Formula & Symmetry & Case & Theory & Remark & Result \\
\hline
BaMn3(P2O7)2 & P2_1/c, no. 14 & T = 600 K & r2SCAN+U & - & wavenumber below which vibrational modes carry 50% of the heat current 51 1/cm; wavenumber below which vibrational modes carry 90% of the heat current 196 1/cm \\
V6AuAs & Pm-3, no. 200 & - & DFT-r2SCAN & The state that began with all its spins parallel has moments of quite other sizes, and lies 19 meV per spin above this order in r2SCAN, which is far less than in the model. So its spins don't follow the model, and none of these values can be relied on & asymptotic Curie temperature -1030 K \\
Sr3TbRhO6 & R-3c, no. 167 & - & DFT-r2SCAN & - & strontium electric field gradient (V_zz) 4.47 ×10²¹ V/m²; EFG asymmetry parameter η at the Sr site 0.59; size of the Sr NMR quadrupolar coupling C_Q 33.0 MHz; highest nuclear quadrupole resonance frequency of strontium 5.34 MHz; rhodium electric field gradient (V_zz) 3.15 ×10²¹ V/m²; EFG asymmetry parameter η at the Rh site 0.00 \\
Pd5InSb & P4/mmm, no. 123 & - & DFT-PBEsol & - & bulk elastic modulus 160 GPa \\
MnB & Cmcm, no. 63 & - & SOGGA & - & density of states N(E) averaged over approximately E_F ± 0.2 eV 0.533 states/eV per atom; average v_F 2.923 10⁵ m/s; spin polarization P close to the Fermi level 13.09 %; largest on-site spin moment 1.839 μ_B \\
TiTaCd2 & P4/mmm, no. 123 & - & DFT-HSE06 & doubtful: the cell isn't fully relaxed & cell volume per atom 18.8 A^3/atom \\
Sc11Ni4In9 & Cmmm, no. 65 & - & DFT-r2SCAN & - & nearest-neighbour Sc–Ni distance 2.59 Å; nearest-neighbour Ni–In distance 2.85 Å; nearest-neighbour Sc–In distance 2.96 Å \\
Ag4Cu3F10 & I4/mmm, no. 139 & - & DFT-HSE06 & - & calculated energy gap 0.79 eV \\